Compound; Space group; Theory; Conventional cell volume (hexagonal axes) [Å³]; Number of atoms in the cell
Ac8Co7O24Te; R-3; r²SCAN+U; 1523; 120